When TlCr2PaO8 [C2/m] is calculated with DFT (r2SCAN), the sizes of spin moments (with spin-orbit coupling, Cr) is 0.70 μB and the net spin moment (with spin-orbit coupling) is 2.00 μB per formula unit. We ran r2SCAN+U on Ac2MgCoO6 [Fm-3m] and found that its sizes of spin moments (with spin-orbit coupling, Co) is 0.98 μB. We ran DFT (r2SCAN) on CeOs2Si2 [I4/mmm] and found that its sizes of spin moments (with spin-orbit coupling, Ce) is 0.75 μB and its net spin moment (with spin-orbit coupling) is 0.92 μB per formula unit. When Cs2KPuBr6 [Fm-3m] is calculated with r2SCAN+rVV10, the sizes of spin moments (with spin-orbit coupling, Pu) is 4.60 μB and the net spin moment (with spin-orbit coupling) is 4.85 μB per formula unit. When LaYb3S6 [P21/m] is calculated with r2SCAN+rVV10, the sizes of spin moments (with spin-orbit coupling, Yb) is 0.65 μB. We ran DFT (r2SCAN) on CrCo2Os [Cmcm] and found that its sizes of spin moments (with spin-orbit coupling, Cr) is 2.40 μB, its sizes of spin moments (with spin-orbit coupling, Co) is 1.42 μB, its sizes of spin moments (with spin-orbit coupling, Os) is 0.66 μB and its net spin moment (with spin-orbit coupling) is 0.79 μB per formula unit. We ran r2SCAN+U on RbPuSnI6 [P312] and found that its sizes of spin moments (with spin-orbit coupling, Pu) is 4.76 μB and its net spin moment (with spin-orbit coupling) is 4.86 μB per formula unit. We ran r2SCAN+rVV10 on Sc2PuI6 [C2/m] and found that its sizes of spin moments (with spin-orbit coupling, Sc) is 0.55 μB and its sizes of spin moments (with spin-orbit coupling, Pu) is 5.22 μB. We ran r2SCAN+rVV10 on FeTaTe2 [P21/c] and found that its sizes of spin moments (with spin-orbit coupling, Fe) is 2.37 μB, its sizes of spin moments (with spin-orbit coupling, Ta) is 0.23 μB and its net spin moment (with spin-orbit coupling) is 2.00 μB per formula unit. When MgTaFe4 [F-43m] is calculated with DFT (r2SCAN), the sizes of spin moments (with spin-orbit coupling, Ta) is 0.90 μB, the sizes of spin moments (with spin-orbit coupling, Fe) is 2.28 μB and the net spin moment (with spin-orbit coupling) is 7.17 μB per formula unit. When CsPuP2S7 [P21/c] is calculated with r2SCAN+rVV10, the sizes of spin moments (with spin-orbit coupling, Pu) is 4.62 μB and the net spin moment (with spin-orbit coupling) is 4.86 μB per formula unit. When BaSr2PtO6 [P21/c] is calculated with DFT (r2SCAN), the sizes of spin moments (with spin-orbit coupling, Pt) is 0.50 μB, the sizes of spin moments (with spin-orbit coupling, O) is 0.13 μB and the net spin moment (with spin-orbit coupling) is 1.57 μB per formula unit. When Cm2CBr2 [P-3m1] is calculated with r2SCAN+rVV10, the sizes of spin moments (with spin-orbit coupling, Cm) is 6.42 μB, the sizes of spin moments (with spin-orbit coupling, C) is 0.25 μB and the net spin moment (with spin-orbit coupling) is 13.66 μB per formula unit. When MgVPt6 [P4/mmm] is calculated with DFT (r2SCAN), the sizes of spin moments (with spin-orbit coupling, V) is 1.19 μB. We ran r2SCAN+U+rVV10 on Ni(UO2)2(PO4)2·12H2O [P-1] and found that its sizes of spin moments (with spin-orbit coupling, Ni) is 1.74 μB and its net spin moment (with spin-orbit coupling) is 2.00 μB per formula unit. When U2OsAl3 [P63/mmc] is calculated with DFT (r2SCAN), the sizes of spin moments (with spin-orbit coupling, U) is 2.22 μB and the net spin moment (with spin-orbit coupling) is 5.35 μB per formula unit.